{"formula": "TiV₂S₃Se₃", "sg": "P3m1, #156", "xc": "r2SCAN+D3(BJ)", "lowest zone-center optical phonon frequency (negative if imaginary) [1/cm]": 29.27}